DFT results

Within DFT (r2SCAN), AgPd3Zr2 [P4mm, tetragonal] is found to have a mean Bader charge (Zr) of 1.72 e, a mean Bader charge (Pd) of -0.95 e and a mean Bader charge (Ag) of -0.59 e.

Within DFT (r2SCAN), Cu4HfMn [F-43m, cubic] is found to have a field gradient Vzz (Hf) of 0.00 ×10²¹ V/m², a field gradient Vzz (Mn) of 0.00 ×10²¹ V/m², a field gradient Vzz (Cu) of -4.02 ×10²¹ V/m², a field gradient's asymmetry (Cu) of 0.00, a quadrupole coupling size (Cu) of 21.4 MHz and a highest NQR line (Cu) of 10.7 MHz.

Within DFT (r2SCAN), Be12Mo [I4/mmm, tetragonal] is found to have a states at the Fermi level per eV per atom of its element (Mo 4d) of 0.79.

Within r2SCAN + spin-orbit coupling, holes in the valence band of RhSn [P213, cubic] (remark: The undoped crystal's own electrons and holes change the coefficient by 10 μV/K or more up to 10²¹ per cm³ at 300 K, up to 10²¹ at 600 K and up to 10²¹ at 900 K, and the second set's often at heavier doping and lower temperature too. Those values hang on the overlap, and on giving electrons and holes the same relaxation time. HSE06 gives these bands no gap) is found to have a Seebeck coefficient at 600 K (doping 1e+18 per cm³) of 39 μV/K, a Seebeck coefficient at 600 K (doping 1e+19 per cm³) of 39 μV/K, a Seebeck coefficient at 600 K (doping 1e+20 per cm³) of 41 μV/K and a Seebeck coefficient at 600 K (doping 1e+21 per cm³) of 49 μV/K.

BaCrFSe2 [P21/m, monoclinic] was studied in DFT (r2SCAN), where its energy above hull equals 31 meV/atom, its cohesive energy equals 4.42 eV/atom and its density equals 5.28 g/cm³.

Sc3NiCu2Zn3 [P-62m] was studied in DFT (r2SCAN), where its width of hyperbolic range equals 0.00 eV and its mean interband ε2 from 800 to 2500 nm equals 35.

Within DFT (r2SCAN), La3P2S [P-3m1, trigonal] is found to have a lattice constant a of 4.255 Å, a lattice constant c of 10.39 Å, a density of 5.202 g/cm³, a mean distance to the nearest neighbour of 2.979 Å and a shortest distance between two atoms of 2.951 Å.

LaMgRh2 [P4/mmm] was studied in DFT (r2SCAN), where its elastic constant (C11) equals 138 GPa, its elastic constant (C12) equals 82.9 GPa, its elastic constant (C13) equals 80.8 GPa, its elastic constant (C33) equals 170 GPa, its elastic constant (C44) equals 34.2 GPa and its elastic constant (C66) equals 63.1 GPa.